Q: What does DFT (r2SCAN) give for double perovskite NaLa<sub>2</sub>IrO<sub>6</sub>?
A: The effective mass of holes at 8° to the c-axis is 14 m0 and the effective mass of holes at 8° to the bc-plane normal is 28 m0.

Task: estimate the DFT (r2SCAN) result for ErCu(TeO3)2Cl [P21/c].
Answer: valence-band hole effective mass at an angle of 25° to a 22 m0, effective mass of holes in a direction inclined at 2° to [101] 34 m0 and effective hole mass parallel to b 35 m0

Task: estimate the r2SCAN+rVV10 result for K<sub>3</sub>Ce<sub>2</sub>ScS<sub>6</sub> [C2/m].
Answer: effective hole mass parallel to b 30 m0 and effective hole mass parallel to a 31 m0

Task: estimate the r2SCAN+rVV10 result for RbC<sub>4</sub>O<sub>3</sub>SF<sub>9</sub> [P2<sub>1</sub>/c].
Answer: effective hole mass parallel to a 2.2 m0 and effective hole mass parallel to b 5.0 m0

Task: estimate the DFT (r2SCAN) result for MgAmSi<sub>2</sub>O<sub>6</sub> [C2/c].
Answer: effective mass of holes in a direction inclined at 16° to [101] 44 m0

Q: What does DFT (r2SCAN) give for SrF<sub>4</sub> [C2/m]?
A: The effective mass of holes in a direction inclined at 7° to [10−1] is 0.70 m0, the effective hole mass parallel to b is 13 m0 and the effective mass of holes in a direction inclined at 10° to [101] is 32 m0.

Q: What does r2SCAN+U give for NiNb<sub>2</sub>O<sub>6</sub> [P1]?
A: The [1−10] hole mass is 0.70 m0 and the effective mass of holes in a direction inclined at 3° to [11−1] is 11 m0.

Q: What does DFT (r2SCAN) give for LaAgGe2S6 [C2/c, monoclinic]?
A: The effective mass of holes in a direction inclined at 14° to [10−1] is 0.90 m0, the effective hole mass parallel to b is 2.7 m0 and the effective mass of holes in a direction inclined at 23° to [101] is 5.3 m0.

Task: estimate the r2SCAN+rVV10 result for Tl<sub>3</sub>PaTe<sub>4</sub> [Cmmm].
Answer: hole mass parallel to the c-axis 0.28 m0, effective hole mass parallel to a 0.50 m0 and effective hole mass parallel to b 3.5 m0

Q: What does r2SCAN+rVV10 give for CdPSe<sub>2</sub>S [C2/m]?
A: The effective hole mass parallel to b is 0.46 m0, the effective mass of holes at 13° to the bc-plane normal is 0.77 m0 and the effective mass of holes at 13° to the c-axis is 3.1 m0.

Task: estimate the DFT (r2SCAN) result for ThAl<sub>4</sub>C<sub>4</sub> [I4/m].
Answer: valence-band hole effective mass within the ab plane 0.81 m0 and hole mass parallel to the c-axis 1.8 m0

Q: What does r2SCAN+U give for CrS<sub>2</sub>IO<sub>8</sub> [C2/m]?
A: The effective hole mass parallel to b is 2.0 m0 and the effective hole mass parallel to a is 11 m0.

Q: What does DFT (r2SCAN) give for RbY2Cu3S5 [Cmcm]?
A: The hole mass parallel to the c-axis is 1.3 m0, the effective hole mass parallel to a is 1.4 m0 and the effective hole mass parallel to b is 3.4 m0.

Task: estimate the r2SCAN+rVV10 result for Cs<sub>2</sub>ZrBr<sub>4</sub>Cl<sub>2</sub> [C2/m].
Answer: effective hole mass parallel to b 1.1 m0, effective mass of holes at 2° to the c-axis 4.0 m0 and effective mass of holes at 2° to the bc-plane normal 47 m0

Task: estimate the DFT (r2SCAN) result for TlScF<sub>4</sub> [C2/c].
Answer: effective mass of holes at 4° to the c-axis 1.1 m0, effective hole mass parallel to b 3.2 m0 and effective mass of holes at 4° to the bc-plane normal 7.8 m0

Task: estimate the r2SCAN+rVV10 result for K<sub>3</sub>Ga<sub>3</sub>As<sub>4</sub> [Pnna].
Answer: effective hole mass parallel to a 0.45 m0, hole mass parallel to the c-axis 0.79 m0 and effective hole mass parallel to b 5.5 m0

Task: estimate the r2SCAN+rVV10 result for C<sub>12</sub>H<sub>12</sub>N<sub>4</sub>O<sub>8</sub>P<sub>2</sub>Zn<sub>2</sub> [P2<sub>1</sub>/c].
Answer: effective mass of holes at 16° to the c-axis 6.4 m0 and effective mass of holes at 16° to the bc-plane normal 23 m0

Task: estimate the DFT (r2SCAN) result for Nd<sub>3</sub>SbO<sub>7</sub> [Cmcm].
Answer: effective hole mass parallel to a 0.82 m0, effective hole mass parallel to b 3.4 m0 and hole mass parallel to the c-axis 4.3 m0

Q: What does DFT (r2SCAN) give for RbAsF<sub>4</sub> [P2<sub>1</sub>]?
A: The effective hole mass parallel to b is 7.6 m0 and the m<sub>h</sub> at 5° to the (001) plane normal is 19 m0.

Q: What does DFT (r2SCAN) give for post-aragonite BaCO<sub>3</sub>?
A: The hole mass parallel to the c-axis is 1.3 m0, the effective hole mass parallel to b is 2.3 m0 and the effective hole mass parallel to a is 18 m0.

Task: estimate the r2SCAN+U result for Li<sub>2</sub>MnCl<sub>6</sub> [P2<sub>1</sub>/c].
Answer: effective hole mass parallel to b 8.0 m0, effective mass of holes at 18° to the bc-plane normal 14 m0 and effective mass of holes at 18° to the c-axis 38 m0

Task: estimate the r2SCAN+rVV10 result for C12H12NaO12Yb [C2221].
Answer: hole mass parallel to the c-axis 1.0 m0